First-principles data

Ag (111) on LaGaO3 (120) (orthorhombic perovskite structure) by r2SCAN+rVV10 with HSE06 band edges => Φ_Bn 2.47 eV
TiSb2 (101)/Ba3V2O8 (01-15) stack by r2SCAN+rVV10 with HSE06 band edges (remark: this method failed a lab check: a barrier's change between two metals on one substrate) => Φ_Bn 0.883 eV, Φ_Bp 4.46 eV
InAlAs2 (001)–YSi interface by r2SCAN with HSE06 band edges (remark: this method failed a lab check: a barrier's change between two contacts on one III–V crystal; this method failed a lab check: a barrier's change between two nitrides or other such compounds on Si or Ge) => Φ_Bn 0.303 eV, Φ_Bp 1.06 eV
4H-SiC (0001)–WRh3 interface by r2SCAN with HSE06 band edges (remark: this method failed its lab check) => Φ_Bn 1.81 eV, Φ_Bp 1.33 eV